Simulation summary

Ba2InBiO (barium indium bismuth oxide) (P21/m) was studied in r2SCAN+rVV10, where its entropy of lattice vibrations at 50 K equals 44.0 J/(mol K), its entropy of lattice vibrations at 100 K equals 100.0 J/(mol K), its entropy of lattice vibrations at 200 K equals 172.5 J/(mol K), its entropy of lattice vibrations at 298 K equals 218.5 J/(mol K), its entropy of lattice vibrations at 600 K equals 303.5 J/(mol K) and its entropy of lattice vibrations at 1000 K equals 367.0 J/(mol K).
Within r2SCAN, Zn2Ti3O8 (zinc titanium oxide) (P4332) is found to have an entropy of lattice vibrations at 50 K of 10 J/(mol K), an entropy of lattice vibrations at 100 K of 49 J/(mol K), an entropy of lattice vibrations at 200 K of 143 J/(mol K), an entropy of lattice vibrations at 298 K of 229 J/(mol K), an entropy of lattice vibrations at 600 K of 421 J/(mol K) and an entropy of lattice vibrations at 1000 K of 578 J/(mol K).
Within r2SCAN+rVV10, ZnIn2SnAs4 (zinc indium tin arsenide) (I-42m) is found to have an entropy of lattice vibrations at 50 K of 44.0 J/(mol K), an entropy of lattice vibrations at 100 K of 114.4 J/(mol K), an entropy of lattice vibrations at 200 K of 224.0 J/(mol K), an entropy of lattice vibrations at 298 K of 296.8 J/(mol K), an entropy of lattice vibrations at 600 K of 432.8 J/(mol K) and an entropy of lattice vibrations at 1000 K of 533.6 J/(mol K).
ZnGaAlTe4 (zinc gallium aluminum telluride) (I-4) was studied in r2SCAN+rVV10, where its entropy of lattice vibrations at 50 K equals 46.2 J/(mol K), its entropy of lattice vibrations at 100 K equals 114.1 J/(mol K), its entropy of lattice vibrations at 200 K equals 212.1 J/(mol K), its entropy of lattice vibrations at 298 K equals 276.5 J/(mol K), its entropy of lattice vibrations at 600 K equals 394.8 J/(mol K) and its entropy of lattice vibrations at 1000 K equals 483.7 J/(mol K).